When As substituting for Te in NbTeBr3 in P2/c (1 in 8) is calculated with mBEEF (remark: doubtful: it includes the strain energy of another functional's geometry), the substitution energy is 0.5 eV.
We ran PBEsol+D3(BJ) on Hg substituting for Zn (site 4 of 7) in MgZn7S5Te3 in Cm (1 in 14) (remark: doubtful: it includes the strain energy of another functional's geometry) and found that its substitution energy is 1.1 eV.
We ran DFT (LDA) on the Hg$_\text{Ag}$ defect in trigonal silver fulminate (AgNCO) (substituted fraction x = 1/6) (remark: doubtful: it includes the strain energy of another functional's geometry) and found that its substitution energy is 0.8 eV.
When S substituting for Br in ThBrCl in P21/m (1 in 8) is calculated with rVV10, the substitution energy is 0.2 eV.
We ran r2SCAN+D3(BJ) on the O$_\text{P}$ defect (site 2 of 4) in In$_4$GaP$_4$Sb in Cm (substituted fraction x = 1/12) and found that its substitution energy is -0.8 eV.
When the S$_\text{N}$ defect (site 2 of 3) in Ca$_2$MoN$_3$ in P$\bar{1}$ (substituted fraction x = 1/18) is calculated with DFT-HSE06, the substitution energy is 0.5 eV.
We ran r2SCAN+D3(BJ) on the As$_\text{Se}$ defect (site 3 of 7) in TiSn$_3$SSe$_7$ in Pm (substituted fraction x = 1/14) and found that its substitution energy is 1.7 eV.
We ran SCAN+rVV10 on Ir substituting for Pd in L12 PdCu3 in Pm-3m (1 in 8) (remark: doubtful: it includes the strain energy of another functional's geometry) and found that its substitution energy is 1.0 eV.